Computed values

Compound  Symmetry  Theory  Result
ZrSi3O8  #10  MACE-MPA-0+D3(BJ) (machine-learned potential)  cell volume 108.9 Å³; number of atoms in the cell 12
LiGdO2  #62  DFT (r2SCAN)  unit cell volume 184.8 Å³; number of formula units Z 4; volume per atom 11.55 Å³